Calculated properties

scheelite-type HfSiO$_4$, p-type carriers / HSE06 + SOC / Seebeck coefficient at 900 K (doping 1e+18 per cm³) 850 μV/K / Seebeck coefficient at 900 K (doping 1e+19 per cm³) 652 μV/K / Seebeck coefficient at 900 K (doping 1e+20 per cm³) 453 μV/K / Seebeck coefficient at 900 K (doping 1e+21 per cm³) 258 μV/K
F$\bar{4}$3m LiZnP(110)/F$\bar{4}$3m BeS(110) / r2SCAN+rVV10 / work of separation 0.268 J/m² / shortest distance across 2.31 Å / interface dipole -0.764 eV
ScCaNaF$_6$ (P4$_2$nm) / r2SCAN meta-GGA / mean Bader charge (Na) 0.91 e / mean Bader charge (Ca) 1.69 e / mean Bader charge (Sc) 2.26 e / mean Bader charge (F) -0.81 e
CdSiN$_2$ (I$\bar{4}$2d) / GGA-PBEsol / lowest optical phonon at the zone centre (negative if imaginary) 124.5 cm⁻¹ / mean lattice thermal conductivity at 300 K 25.21 W/(m K) / lattice thermal conductivity across the c axis at 300 K 26.06 W/(m K) / lattice thermal conductivity along the c axis at 300 K 23.51 W/(m K) / mean lattice thermal conductivity at 300 K with a single isotope of each element 26.79 W/(m K)